DFT results

| crystal | symmetry | system | method | remark | result |
|---|---|---|---|---|---|
| NiCo<sub>2</sub>HfSi<sub>5</sub> | P3m1 | -1.6% [0001] uniaxial strain | r²SCAN | - | volume 14 Å³ per atom |
| SnCd<sub>3</sub>Cl<sub>8</sub> | R-3m | - | r2SCAN+rVV10 | - | energy above hull 37 meV/atom; cohesive energy 2.84 eV/atom; density 3.95 g/cm³; formation energy with spin-orbit coupling -1.335 eV/atom |
| Ta<sub>2</sub>AlC(0001) [P6<sub>3</sub>/mmc]/TbNiSb(110) [F-43m] | - | - | r2SCAN+rVV10 | - | shortest distance across 2.48 Å; interface dipole 1.77 eV |
| In4SnS8 | R3m | - | r²SCAN | - | largest shear thickness coupling k2 0.6 %; largest clamped film e31f 0.19 C/m²; largest harvesting figure 0.32 GPa |
| Ga<sub>2</sub>GeTe<sub>4</sub> | P1 | - | r2SCAN+rVV10 | - | volume 30 Å³ per atom |
| urea (CH4ON2) | P-421m | - | r2SCAN+rVV10 | - | electrons per atom (filled shells, C 2p) 1.7; band centre from the valence band top (filled shells, C 2p) -5.84 eV; electrons per atom (filled shells, H 1s) 0.5; band centre from the valence band top (filled shells, H 1s) -7.42 eV; electrons per atom (filled shells, O 2p) 4.8; band centre from the valence band top (filled shells, O 2p) -2.49 eV |
| Sr2CaPbTe4 | P2/m | +1.5% uniaxial strain along [001], other dimensions held | evGW0@r2SCAN | - | calculated smallest direct gap 3.135 eV |
| Hg<sub>4</sub>SSe<sub>2</sub>Te | Pmm2 | - | PBEsol | - | lowest optical phonon at the zone centre (negative if imaginary) 14.70 cm⁻¹; mean lattice thermal conductivity at 300 K 0.575 W/(m K); mean lattice thermal conductivity at 300 K with a single isotope of each element 0.576 W/(m K) |
| PtNiCl<sub>6</sub> | R-3 | - | PBEsol | - | energy of formation -0.5 eV per atom |
| Ag<sub>2</sub>BaSiTe<sub>3</sub>S | Cm | mobile holes (h⁺) | r2SCAN+SOC | The undoped crystal's own electrons and holes change the coefficient by 10 μV/K or more up to 10¹⁸ per cm³ at 900 K, and the second set's often at heavier doping and lower temperature too. Those values hang on the gap, and on giving electrons and holes the same relaxation time. r2SCAN usually makes a gap too narrow. HSE06 gives these bands a gap of 1.28 eV | highest power factor over relaxation time (300 K) 4.5 ×10¹⁰ W/(m K² s); highest power factor over relaxation time (600 K) 14 ×10¹⁰ W/(m K² s); highest power factor over relaxation time (900 K) 23 ×10¹⁰ W/(m K² s) |
| K<sub>4</sub>O<sub>12</sub>Cl | Im-3 | - | r²SCAN | - | nearest neighbours (O–O) 1.26 Å; nearest neighbours (K–O) 2.77 Å; nearest neighbours (K–Cl) 3.62 Å |
| AuSeO<sub>3</sub>Cl | P-1 | S replacing O (SO), crystallographic site 2i, (x, y, z) = (0.09, 0.0, 0.68) | r2SCAN+rVV10 with HSE06 band edges | - | zero phonon line (electron capture at charge +1) 2.18 eV; relaxation energy (electron capture at charge +1) 0.66 eV; mean phonon energy (electron capture at charge +1) 35 meV; classical barrier to nonradiative capture (electron capture at charge +1) 0.88 eV; emission peak if radiative (electron capture at charge +1) 1.52 eV; emission width at 300 K (electron capture at charge +1) 0.46 eV |
| (1 1 0) In<sub>2</sub>CdGeAs<sub>4</sub> surface | I-42m | CdGeAs<sub>2</sub>-terminated, with As beneath, from the bulk band edges | HSE06 | - | surface electron affinity 4.8 eV |
| Sc<sub>2</sub>ZnF<sub>8</sub> | C2/m | - | r²SCAN | - | energy above hull 35 meV/atom; cohesive energy 5.27 eV/atom; density 3.83 g/cm³ |
| AlCuGeSe<sub>4</sub> | I-4 | - | r²SCAN | - | rms displacement along one axis at 298 K (Cu) 0.127 Å; rms displacement along one axis at 298 K (Al) 0.102 Å; rms displacement along one axis at 298 K (Ge) 0.094 Å; rms displacement along one axis at 298 K (Se) 0.101 Å |
| V<sub>5</sub>O<sub>9</sub> | P1 | - | r2SCAN+U | - | elastic constant (C44) 87.6 GPa; elastic constant (C55) 102 GPa; elastic constant (C66) 106 GPa; elastic constant (C14) 13.1 GPa; elastic constant (C15) 16.5 GPa; elastic constant (C16) -21.9 GPa |
| CdMg<sub>2</sub>O<sub>3</sub> | P-3m1 | - | a photodiode's simulation (drift-diffusion, with HSE06's gap and AMSET on r2SCAN's bands) | for evenly absorbed light, since the calculation absorbs none | photodiode bandwidth 10.15 GHz; saturation current density 4461.7 A/cm² |
| Ir<sub>9</sub>RuFe<sub>2</sub> | P4/mmm | - | r²SCAN | - | sizes of spin moments (with spin-orbit coupling, Fe) 3.25 μB |
| CdBeSe<sub>2</sub> | Cm | (010) in-plane biaxial strain of -0.75% | PBE0 | - | calculated band gap 3.2 eV |
| K<sub>3</sub>CmV<sub>2</sub>O<sub>8</sub> | P2<sub>1</sub>/m | - | r²SCAN | - | energy of formation -2.8 eV per atom |
| InCs<sub>4</sub>AsCl<sub>12</sub> | P4/mmm | - | r2SCAN+rVV10 | - | energy above hull 0.0 meV/atom; cohesive energy 3.06 eV/atom; density 3.59 g/cm³ |
| SnMg<sub>2</sub>S<sub>3</sub> | P-3m1 | - | LDA | - | lowest optical phonon at the zone centre (negative if imaginary) 77.69 cm⁻¹ |
| Ra2NBr | R-3m | - | HSE06 | - | calculated band gap 1.5 eV |
| Cu<sub>2</sub>Y<sub>2</sub>Zn | P4/mbm | - | r2SCAN-L | doubtful | density of states within about 0.2 eV of the Fermi level 0.831 states/eV per atom |
| BaSi2-type SrGe<sub>2</sub> | - | - | r²SCAN | - | energy of formation -0.6 eV per atom |
| BeGaAsTe | Pna21 | (100) surface | r2SCAN+rVV10 | - | surface energy 0.6 J/m² |
| GaCa<sub>6</sub>N<sub>5</sub> | C2 | temperature: 300 | Boltzmann equation in PET-MAD, on a structure that the potential relaxed and DFT didn't | - | share of the lattice thermal conductivity that is tunnelling between modes at 300 K by the Boltzmann equation in a learned potential 20.23 %; share of the heat-carrying phonons' scattering that is by four-phonon collisions at 300 K by the Boltzmann equation in a learned potential 5.3 %; free path beyond which half of the heat is carried at 300 K by the Boltzmann equation in a learned potential 15.4 nm; lattice thermal conductivity along a at 300 K by the Boltzmann equation in a learned potential 2.69 W/(m K); lattice thermal conductivity along b at 300 K by the Boltzmann equation in a learned potential 2.91 W/(m K); lattice thermal conductivity along c at 300 K by the Boltzmann equation in a learned potential 3.61 W/(m K) |
| GaPtRh<sub>2</sub>Sc<sub>4</sub> | R-3m | Al replacing Ga (AlGa), 1-in-4 replacement | HSE06 | - | density of states within about 0.4 eV of the Fermi level 0.387 states/eV per atom |
| ZrIn | I41/amd | - | r²SCAN | - | quadrupole coupling size (In) 253 MHz; highest NQR line (In) 42.2 MHz |
| GaInMg<sub>3</sub>O<sub>6</sub> | R3m | - | r²SCAN | - | electron Frohlich coupling 1.49; electron polaron binding 106 meV; electron polaron mass 0.43 m_e; hole Frohlich coupling 5.99; mean longitudinal polar phonon 70 meV |
| ZnBa<sub>3</sub>O<sub>4</sub> | I4/mcm | - | HSE06 | - | calculated least direct gap 2.41 eV; calculated band gap with spin-orbit coupling 2.32 eV |
| Ga<sub>3</sub>RhTi<sub>4</sub> | P4/mmm | - | r²SCAN | - | unscreened plasma energy of free electrons 3.61 eV; least unscreened plasma energy over polarisations 3.35 eV; lowest plasmon 15.13 eV; plasmonic quality −ε1/ε2 at 633 nm 0.13; sunlight absorbed by an opaque piece 41 %; daylight through a 10 nm film 23 % |